Au2 Ca3 Ge4 Pd2 in Immm, #71 by r2SCAN => V_zz at the Pd nucleus 4.15 ×10²¹ V/m², EFG asymmetry parameter η at the Pd site 0.01, Pd quadrupolar coupling magnitude 66.2 MHz, highest nuclear quadrupole resonance frequency of palladium 19.9 MHz
Ce1 Eu1 Ge4 Pt2 in Amm2, #38 by r2SCAN => V_zz at the Eu nucleus 4.59 ×10²¹ V/m², EFG asymmetry parameter η at the Eu site 0.37, Eu quadrupolar coupling magnitude 100 MHz, highest nuclear quadrupole resonance frequency of europium 29.3 MHz
ScTaGe in I4/mmm by r2SCAN => V_zz at the Sc nucleus -2.62 ×10²¹ V/m², EFG asymmetry parameter η at the Sc site 0.00, Sc quadrupolar coupling magnitude 14.0 MHz, highest nuclear quadrupole resonance frequency of scandium 2.99 MHz, V_zz at the Ta nucleus -9.61 ×10²¹ V/m², EFG asymmetry parameter η at the Ta site 0.70
C₂₁H₄₈N₃NaZn in P1, #1 by r²SCAN+rVV10 => V_zz at the Na nucleus -2.97 ×10²¹ V/m², EFG asymmetry parameter η at the Na site 0.34, Na quadrupolar coupling magnitude 7.47 MHz, highest nuclear quadrupole resonance frequency of sodium 3.81 MHz, V_zz at the Zn nucleus 25.3 ×10²¹ V/m², EFG asymmetry parameter η at the Zn site 0.37
F6 Mg1 Pt1 in C2/m, #12 by r²SCAN+rVV10 => V_zz at the Mg nucleus 1.01 ×10²¹ V/m², EFG asymmetry parameter η at the Mg site 0.89, Mg quadrupolar coupling magnitude 4.88 MHz, highest nuclear quadrupole resonance frequency of magnesium 1.31 MHz
Ag1 C4 F2 N4 P1 in Pbcm, #57 by r2SCAN => V_zz at the Ag nucleus -3.62 ×10²¹ V/m², EFG asymmetry parameter η at the Ag site 0.28, V_zz at the P nucleus -1.49 ×10²¹ V/m², EFG asymmetry parameter η at the P site 0.65, V_zz at the F nucleus 17.9 ×10²¹ V/m², EFG asymmetry parameter η at the F site 0.12
Sr2BiScO6 in P21/c by r2SCAN => V_zz at the Sr nucleus -4.69 ×10²¹ V/m², EFG asymmetry parameter η at the Sr site 0.50, Sr quadrupolar coupling magnitude 34.6 MHz, highest nuclear quadrupole resonance frequency of strontium 5.65 MHz, V_zz at the Bi nucleus 2.55 ×10²¹ V/m², EFG asymmetry parameter η at the Bi site 0.66
Pd1 Rh2 Sn4 in R3̄m, #166 by r2SCAN => V_zz at the Rh nucleus -6.67 ×10²¹ V/m², EFG asymmetry parameter η at the Rh site 0.00, V_zz at the Pd nucleus -11.0 ×10²¹ V/m², EFG asymmetry parameter η at the Pd site 0.00, Pd quadrupolar coupling magnitude 176 MHz, highest nuclear quadrupole resonance frequency of palladium 52.7 MHz
Ga3 Li1 Ru2 in Cmmm, #65 by r2SCAN => V_zz at the Li nucleus 0.27 ×10²¹ V/m², EFG asymmetry parameter η at the Li site 0.11, Li quadrupolar coupling magnitude 0.265 MHz, highest nuclear quadrupole resonance frequency of lithium 0.133 MHz, V_zz at the Ru nucleus -1.71 ×10²¹ V/m², EFG asymmetry parameter η at the Ru site 0.09
C5H4ClNO2 in P21/c by r²SCAN+rVV10 => V_zz at the N nucleus -4.22 ×10²¹ V/m², EFG asymmetry parameter η at the N site 0.95, N quadrupolar coupling magnitude 2.09 MHz, highest nuclear quadrupole resonance frequency of nitrogen 2.06 MHz, V_zz at the Cl nucleus 36.2 ×10²¹ V/m², EFG asymmetry parameter η at the Cl site 0.15
Ca2 In2 N1 Sr2 in I4₁/amd, #141 by r2SCAN => V_zz at the N nucleus -1.50 ×10²¹ V/m², EFG asymmetry parameter η at the N site 0.00, N quadrupolar coupling magnitude 0.741 MHz, highest nuclear quadrupole resonance frequency of nitrogen 0.556 MHz
Cl3 Na1 in Pnma, #62 by r2SCAN => V_zz at the Na nucleus 0.52 ×10²¹ V/m², EFG asymmetry parameter η at the Na site 0.69, Na quadrupolar coupling magnitude 1.30 MHz, highest nuclear quadrupole resonance frequency of sodium 0.699 MHz
SrAg3Ge in P4/nmm by r2SCAN => V_zz at the Sr nucleus 0.70 ×10²¹ V/m², EFG asymmetry parameter η at the Sr site 0.00, Sr quadrupolar coupling magnitude 5.19 MHz, highest nuclear quadrupole resonance frequency of strontium 0.865 MHz, V_zz at the Ge nucleus 4.58 ×10²¹ V/m², EFG asymmetry parameter η at the Ge site 0.00
P2 S6 Sc1 Tl1 in Fdd2, #43 by r²SCAN+rVV10 => V_zz at the Tl nucleus -8.39 ×10²¹ V/m², EFG asymmetry parameter η at the Tl site 0.15, V_zz at the Sc nucleus -0.96 ×10²¹ V/m², EFG asymmetry parameter η at the Sc site 0.79, Sc quadrupolar coupling magnitude 5.13 MHz, highest nuclear quadrupole resonance frequency of scandium 1.03 MHz
Ge2 In3 Pd1 Sr3 in P6̄2m, #189 by r2SCAN => V_zz at the Sr nucleus -1.39 ×10²¹ V/m², EFG asymmetry parameter η at the Sr site 0.81, Sr quadrupolar coupling magnitude 10.2 MHz, highest nuclear quadrupole resonance frequency of strontium 1.61 MHz, V_zz at the In nucleus -9.83 ×10²¹ V/m², EFG asymmetry parameter η at the In site 0.17
Pd1 Sc1 Zn1 in P6̄2m, #189 by r2SCAN => V_zz at the Sc nucleus 0.93 ×10²¹ V/m², EFG asymmetry parameter η at the Sc site 0.44, Sc quadrupolar coupling magnitude 4.92 MHz, highest nuclear quadrupole resonance frequency of scandium 1.03 MHz, V_zz at the Zn nucleus 1.70 ×10²¹ V/m², EFG asymmetry parameter η at the Zn site 0.11